| Compound | Space group | Case | Theory | Remark | Result | experimental value |
|---|---|---|---|---|---|---|
| Sr2Ir(OH)8 | P21/c | - | r2SCAN | - | C44 36.1 GPa; C55 28.7 GPa; C66 31.1 GPa; C15 0.5 GPa; C25 4.1 GPa; C35 7.3 GPa | - |
| PtLi7 | Fm-3m | +2% (001) biaxial strain | LDA | - | calculated band-gap energy 0.00 eV | - |
| LiCoMnO4 | Imma | - | r2SCAN+U | - | mean local plus induced spin moment per Mn atom 3 μB | - |
| ThNi5 | P6/mmm | - | r2SCAN | - | D_calc 10.60 g/cc; ΔE vs. competing phases -55 meV per atom; cohesive energy of the solid 5.23 eV per atom; density of states at the Fermi energy 0.78 per eV per atom | - |
| LaRuGa6 | P4/mmm | - | r2SCAN | - | V/N 18.8 Å3/atom | - |
| SrPtCuGe2 | I-4m2 | - | r2SCAN | - | plasma energy 5.36 eV; square root of the mean-square Fermi velocity 6.79 ×10⁵ m/s; ρλ 12.4 ×10⁻¹⁶ Ω m²; lowest free-carrier plasma energy 5.25 eV; highest plasma frequency ω_p in any direction 5.58 eV; resistivity–mean free path product along the best axis 12.0 ×10⁻¹⁶ Ω m² | - |
| Mn2AlSi | Pmmm | - | r2SCAN | - | B_0 115 GPa | - |
| TaNbO4 | C2/m | - | HSE06 | - | ε(0) 13.5 | - |
| AgTaO(SeO3)2 | Cmcm | holes | r2SCAN + SOC | The holes are so heavy that they may hop rather than move in bands, which the calculation assumes | thermopower S with 1e+18 carriers/cm³ at 600 K 781 μV/K; thermopower S with 1e+19 carriers/cm³ at 600 K 583 μV/K; thermopower S with 1e+20 carriers/cm³ at 600 K 384 μV/K; thermopower S with 1e+21 carriers/cm³ at 600 K 184 μV/K | - |
| PtB | I4/mmm | - | r2SCAN | - | G-modulus 76.4 GPa; elastic modulus (E) 203 GPa; Poisson's coefficient ν 0.33; D_calc 12.5 g/cc; K 191 GPa; A^U 2.6 | PtB (P63/mmc): density = 17.253 g/cm³ (X-ray) |
| α-ZrSi | - | dilute Mn impurity | r2SCAN | it replaces Zr | heat of solution ΔH_sol at the solubility limit 1.08 eV; misfit volume ΔV -4.2 Å³ per solute atom; impurity moment μ_imp 3.8 μB | - |
| Bi2OS2 | P4/nmm | (1 0 1) surface plane, BiS termination above O, from the bulk band edges | r2SCAN+rVV10 | - | conduction band minimum below the vacuum level 4.10 eV | - |